| formula | space group | theory | result |
|---|---|---|---|
| Zr2Ni3Pt3 | P-6m2, #187 | r²SCAN | cell volume (8 atoms) 118.2 Å³ |
| W4Si3 | P4/nmm, #129 | r²SCAN | cell volume 200.1 Å³; number of atoms in the cell 14 |